First-principles data

Crystal, Space group, Case, Method, "Electron vd,max [10⁷ cm/s]", Electric field to reach 90% of the maximum electron drift velocity [kV/cm], Field E_peak of maximum electron drift velocity [kV/cm], Electron velocity roll-off from the peak field Ep to 2E_p [%], Electron drift velocity under an applied field of 100 kV/cm [10⁷ cm/s], Ensemble-averaged electron energy at a field strength of 100 kV/cm [eV]
AsCd₂InS₂, "Cmc2₁, no. 36", "bands: hse06, direction: fastest, kelvin: 300, field: 100, length: 50", ensemble Monte Carlo (on r2SCAN's valleys corrected by HSE06), 2.28, 21, 27, 32, 1.06, 1.231